MgY/In2AsP(110) Schottky junction
functional: r2SCAN with HSE06 band edges
remark: this method failed its lab check
Schottky barrier Φ_n: -0.47 eV
Schottky barrier Φ_p: 1.22 eV

tetragonal PdBe12 (space group #139)
functional: r2SCAN meta-GGA
average Bader volume per Pd atom: 19.4 Å³
average Bader volume per Be atom: 3.5 Å³

tetragonal RuSbO4 (space group #109)
functional: r2SCAN meta-GGA
volume per atom: 11.3 Å^3/atom

ZnS2O6Cl2 (space group P-3)
functional: r2SCAN+rVV10
second-order elastic constant C15: 0.5 GPa

monoclinic PdSe2O5 (space group #15)
functional: r2SCAN+rVV10 shifted to the HSE06 gap
photon energy at which the direct absorption coefficient reaches 1 μm⁻¹: 3.45 eV
calculated offset of the absorption onset above the band gap: 0.60 eV
photon energy at which the direct absorption coefficient reaches 10 μm⁻¹: 4.75 eV
α_dir(589 nm): 0.00 per μm
limiting efficiency of a 0.5-micrometre-thick solar cell based on the direct absorption spectrum: 1.4 %

glassy Si₀.₃₈Ba₀.₃₅B₀.₂₇Ox
functional: r2SCAN+rVV10
remark: a learned potential made the glass
optical dielectric constant: 2.68
static dielectric constant: 8.55

cubic Zr6ZnIn (space group #200)
functional: r2SCAN meta-GGA
volume per atom: 21.6 Å^3/atom

ZrPd2Pt8 (space group C2/m)
functional: r2SCAN meta-GGA
resistivity–mean free path product along the worst axis: 14.0 ×10⁻¹⁶ Ω m²